Compound & Symmetry & Method & Remark & Result \\
\hline
TaMn2 & P63/mmc & DFT (r2SCAN) & - & unit cell volume 171.0 Å³; number of atoms in the cell 12 \\
rhombohedral Li$_2$HfMoO$_6$ & R3, No. 146 & CHGNet 0.3.0 (machine-learned potential) & - & unit cell volume (hexagonal axes) 355.2 Å³; number of atoms in the cell 30 \\
rhombohedral TlMnF$_6$ & R$\bar{3}$, No. 148 & r2SCAN+rVV10 & - & unit cell volume (hexagonal axes, 24 atoms) 323.3 Å³ \\
LiEu4MgN2 & R-3m & DFT (r2SCAN) & - & unit cell volume (hexagonal axes, 24 atoms) 599.5 Å³ \\
orthorhombic ZnSnN2 & Pna21 & DFT (PBEsol) & - & unit cell volume (16 atoms) 214.6 Å³ \\
cubic Ba$_2$IrC$_6$ & Fm$\bar{3}$m, No. 225 & MACE-MPA-0 (machine-learned potential) & - & unit cell volume (36 atoms) 482.3 Å³ \\
monoclinic GdYO$_4$ & Cm, No. 8 & DFT (r2SCAN) & - & unit cell volume (Z = 2) 157.8 Å³ \\
In3GaSb4 & Amm2 & WC & - & unit cell volume 557.3 Å³; number of atoms in the cell 16 \\
ZrTiZn & I4mm & MS-B86bl & - & unit cell volume 110.1 Å³; number of atoms in the cell 6; volume per atom 18.35 Å³ \\
orthorhombic Pd$_8$CuGe$_2$ & Immm, No. 71 & DFT (r2SCAN) & - & unit cell volume 325.8 Å³; number of atoms in the cell 22 \\
monoclinic PtTa$_7$Nb$_7$WO$_{40}$ & Cm, No. 8 & r2SCANh & - & unit cell volume 1975 Å³; number of atoms in the cell 112; volume per atom 17.63 Å³ \\
NiAs-type VTe & P63/mmc & r2SCAN+rVV10 & - & unit cell volume 90.68 Å³; number of formula units Z 2 \\
cubic Sr$_2$ZrSnO$_6$ & Fm$\bar{3}$m, No. 225 & PET-OMat-S (machine-learned potential) & - & unit cell volume 568.1 Å³; number of formula units Z 4 \\
CoSi & F-43m & MACE-MPA-0 (machine-learned potential) & - & unit cell volume 135.1 Å³; number of formula units Z 4 \\
tetragonal Co$_2$FePd & P4/nmm, No. 129 & PET-OMat-S (machine-learned potential) & - & unit cell volume (8 atoms) 98.92 Å³ \\
monoclinic Cu$_2$Ga$_2$TeSe$_3$ & C2, No. 5 & DFT (r2SCAN) & - & unit cell volume (16 atoms) 369.8 Å³ \\
Li3Pd2CuH9 & P4/mmm & DFT (r2SCAN) & - & unit cell volume (Z = 1) 122.1 Å³ \\
tetragonal Zn$_3$Y$_2$Mn & P4/mmm, No. 123 & hybrid DFT (HSE06) & doubtful & unit cell volume 123.7 Å³; number of formula units Z 1 \\
double perovskite Cs$_2$NaScBr$_6$ & Fm$\bar{3}$m, No. 225 & hybrid DFT (HSE06) & - & unit cell volume (40 atoms) 1400 Å³; volume per atom 35.01 Å³ \\
Sn2TiSe6 & C2/m & rev-vdW-DF2 & - & unit cell volume (Z = 2) 459.0 Å³; volume per atom 25.50 Å³ \\
trigonal InAl$_2$TiO$_6$ & P$\bar{3}$1m, No. 162 & r2SCAN+U & - & unit cell volume 123.4 Å³; number of atoms in the cell 10 \\
orthorhombic strontium peroxide & Cmcm, No. 63 & revPBE & - & unit cell volume (12 atoms) 216.6 Å³ \\
tetragonal Pt$_5$Au & P4/mmm, No. 123 & DFT (LDA) & - & unit cell volume 90.84 Å³; number of formula units Z 1 \\
trigonal MgCd$_2$Zn$_3$O$_6$ & P3m1, No. 156 & DFT (PBEsol) & - & unit cell volume 157.5 Å³; number of atoms in the cell 12 \\
rhombohedral Mo$_2$Si$_3$C$_5$ & R3m, No. 160 & SevenNet-l3i5 (machine-learned potential) & - & unit cell volume (hexagonal axes) 342.3 Å³; number of atoms in the cell 30 \\
monoclinic Sc$_2$Pt$_2$InGa$_3$ & Cm, No. 8 & DFT (r2SCAN) & - & unit cell volume 284.8 Å³; number of formula units Z 2 \\
cubic Hf$_3$ZrCo$_4$Ni$_4$Zn$_4$ & P$\bar{4}$3m, No. 215 & DFT (PBEsol) & - & unit cell volume 212.1 Å³; number of atoms in the cell 16 \\
triclinic Cu$_{12}$Cd$_6$Sn$_5$MoTe$_{17}$Se$_6$Br & P1, No. 1 & r2SCAN+rVV10 & - & unit cell volume (Z = 1) 1341 Å³ \\
PdGa2O3 & P3 & DFT (r2SCAN) & - & unit cell volume (Z = 12) 774.0 Å³ \\
tetragonal KNa$_2$VSe$_4$ & I$\bar{4}$2m, No. 121 & PET-MAD-S 1.6+D3(BJ) (machine-learned potential) & - & unit cell volume (Z = 2) 451.4 Å³ \\
BaAg3Si & R3m & PET-MAD-S 1.6 (machine-learned potential) & - & unit cell volume (hexagonal axes) 358.8 Å³; number of formula units Z 3; volume per atom 23.92 Å³ \\
ferroelectric orthorhombic zirconia & - & DFT (r2SCAN) & - & unit cell volume 136.9 Å³; number of formula units Z 4; volume per atom 11.41 Å³ \\